{"compound": "Cs₂NaCoCl₆", "space_group": "Immm, no. 71", "system": "migration of the sodium interstitial, ion charge: 1, path: the easiest", "method": "r2SCAN+U+rVV10 on a learned potential's paths", "migration barrier [eV]": 0.45}
{"compound": "ordered Hf₀.₇₅Ti₀.₂₅N", "space_group": "Pm3̄m, no. 221", "system": "nitrogen vacancy (V_N) diffusion, path: the easiest", "method": "r2SCAN on a learned potential's paths", "migration barrier [eV]": 2.78}
{"compound": "Y₃GaO₆", "space_group": "Cmc2₁, no. 36", "system": "oxygen vacancy (V_O) diffusion, ion charge: -2, path: the easiest", "method": "HSE06 on a learned potential's paths", "migration barrier [eV]": 0.83}
{"compound": "β-Si₃N₄", "system": "diffusion of the S_N-V_N complex, 2+ charge state", "method": "DFT-r2SCAN", "migration barrier (in all three dimensions) [eV]": 5.18, "top of the highest hop in which the guest moves [eV]": 5.18}
{"compound": "HfO2", "space_group": "P21/c", "system": "Mo migration by the interstitial mechanism, monoclinic, charge +2, unpaired electrons: 2", "method": "DFT-r2SCAN", "migration barrier (along [1 0 1]) [eV]": 2.84, "upper bound on the migration barrier (in all three dimensions) [eV]": 2.98}
{"compound": "bixbyite Y₂O₃", "system": "oxygen vacancy (V_O) diffusion, 2+ charge state", "method": "CCSD(T) embedded in RPA+", "remark": "not checked against measurements", "migration barrier (one hop, over the second shortest distance, 2.93 Å) [eV]": 1.24}
{"compound": "MgO", "system": "diffusion of the C_O-V_O complex, 2- charge state", "method": "DFT-HSE06", "migration barrier (in all three dimensions) [eV]": 4.68, "top of the highest hop in which the guest moves [eV]": 4.68}
{"compound": "C", "space_group": "Fd-3m", "system": "Mg migration by the interstitial mechanism, diamond-cubic, charge +2", "method": "DFT-r2SCAN", "migration barrier (in all three dimensions) [eV]": 2.02}
{"compound": "AlN", "system": "migration of the tin interstitial, 4+ charge state", "method": "DFT-r2SCAN", "remark": "r2SCAN's barrier changed by -0.40 eV from the smaller supercell to the larger, so it may not be converged in the cell's size; In r2SCAN a form with the displaced host atom further from the guest, or the host further rearranged, lies up to 0.5 eV below the lowest compact form", "migration barrier (within the (0 0 1) plane) [eV]": 2.61, "upper bound on the migration barrier (in all three dimensions) [eV]": 2.94}
{"compound": "orthorhombic YF₃", "system": "migration of the ruthenium interstitial, 1+ charge state, unpaired electrons: 1", "method": "DFT-r2SCAN", "migration barrier (along [0 1 0]) [eV]": 1.56, "upper bound on the migration barrier (in all three dimensions) [eV]": 2.08}
{"compound": "GaAs", "system": "migration of the chromium interstitial, 1+ charge state, unpaired electrons: 5", "method": "DFT-HSE06", "migration barrier (in all three dimensions) [eV]": 0.50}
{"compound": "GaP", "system": "migration of the oxygen interstitial, neutral charge state", "method": "RPA+ on r2SCAN's orbitals", "migration barrier (in all three dimensions) [eV]": 2.33}